Computed values

perovskite YGaO3 [Pnma], holes by HSE06 + spin-orbit coupling -> absolute Seebeck coefficient S(T = 600 K) at doping level N = 1e+18 cm⁻³ 844 μV/K, absolute Seebeck coefficient S(T = 600 K) at doping level N = 1e+19 cm⁻³ 646 μV/K, absolute Seebeck coefficient S(T = 600 K) at doping level N = 1e+20 cm⁻³ 449 μV/K, absolute Seebeck coefficient S(T = 600 K) at doping level N = 1e+21 cm⁻³ 261 μV/K
Sc2OSe2 [C2/m, no. 12], free carriers (electrons) by HSE06 + spin-orbit coupling -> absolute Seebeck coefficient S(T = 600 K) at doping level N = 1e+18 cm⁻³ -621 μV/K, absolute Seebeck coefficient S(T = 600 K) at doping level N = 1e+19 cm⁻³ -423 μV/K, absolute Seebeck coefficient S(T = 600 K) at doping level N = 1e+20 cm⁻³ -230 μV/K, absolute Seebeck coefficient S(T = 600 K) at doping level N = 1e+21 cm⁻³ -73 μV/K
Zr2N2S [P-3m1, no. 164], free carriers (electrons) by r2SCAN + spin-orbit coupling (remark: The undoped crystal's own electrons and holes change the coefficient by 10 μV/K or more up to 10¹⁸ per cm³ at 900 K, and the second set's often at heavier doping and lower temperature too. Those values hang on the gap, and on giving electrons and holes the same relaxation time. r2SCAN usually makes a gap too narrow. HSE06 gives these bands a gap of 1.42 eV) -> absolute Seebeck coefficient S(T = 600 K) at doping level N = 1e+18 cm⁻³ -546 μV/K, absolute Seebeck coefficient S(T = 600 K) at doping level N = 1e+19 cm⁻³ -349 μV/K, absolute Seebeck coefficient S(T = 600 K) at doping level N = 1e+20 cm⁻³ -165 μV/K, absolute Seebeck coefficient S(T = 600 K) at doping level N = 1e+21 cm⁻³ -47 μV/K
BaGeTeO6 [P-6c2, no. 188], p-type carriers by HSE06 + spin-orbit coupling -> absolute Seebeck coefficient S(T = 600 K) at doping level N = 1e+18 cm⁻³ 773 μV/K, absolute Seebeck coefficient S(T = 600 K) at doping level N = 1e+19 cm⁻³ 574 μV/K, absolute Seebeck coefficient S(T = 600 K) at doping level N = 1e+20 cm⁻³ 378 μV/K, absolute Seebeck coefficient S(T = 600 K) at doping level N = 1e+21 cm⁻³ 192 μV/K
Cu2SnS3 [Cc, no. 9], free carriers (electrons) by HSE06 + spin-orbit coupling -> absolute Seebeck coefficient S(T = 600 K) at doping level N = 1e+18 cm⁻³ -323 μV/K, absolute Seebeck coefficient S(T = 600 K) at doping level N = 1e+19 cm⁻³ -155 μV/K, absolute Seebeck coefficient S(T = 600 K) at doping level N = 1e+20 cm⁻³ -63 μV/K
Cd2Si2As3P [C2, no. 5], free carriers (electrons) by r2SCAN + spin-orbit coupling -> absolute Seebeck coefficient S(T = 600 K) at doping level N = 1e+18 cm⁻³ -458 μV/K, absolute Seebeck coefficient S(T = 600 K) at doping level N = 1e+19 cm⁻³ -285 μV/K, absolute Seebeck coefficient S(T = 600 K) at doping level N = 1e+20 cm⁻³ -172 μV/K, absolute Seebeck coefficient S(T = 600 K) at doping level N = 1e+21 cm⁻³ -85 μV/K
MgSO4·5H2O [P-1], electrons by HSE06 + spin-orbit coupling -> absolute Seebeck coefficient S(T = 600 K) at doping level N = 1e+18 cm⁻³ -498 μV/K, absolute Seebeck coefficient S(T = 600 K) at doping level N = 1e+19 cm⁻³ -302 μV/K, absolute Seebeck coefficient S(T = 600 K) at doping level N = 1e+20 cm⁻³ -128 μV/K
tolovkite (IrSbS) [P213], electrons by HSE06 + spin-orbit coupling -> absolute Seebeck coefficient S(T = 600 K) at doping level N = 1e+18 cm⁻³ -762 μV/K, absolute Seebeck coefficient S(T = 600 K) at doping level N = 1e+19 cm⁻³ -564 μV/K, absolute Seebeck coefficient S(T = 600 K) at doping level N = 1e+20 cm⁻³ -368 μV/K, absolute Seebeck coefficient S(T = 600 K) at doping level N = 1e+21 cm⁻³ -184 μV/K